{"formula": "NaReO4", "sg": "I41/a", "case": "T = 300 K", "xc": "r2SCAN meta-GGA", "cubic anharmonic force as a percentage of the harmonic force at classical thermal displacements": 14, "4ph percentage of the scattering rate of heat-carrying modes": 21}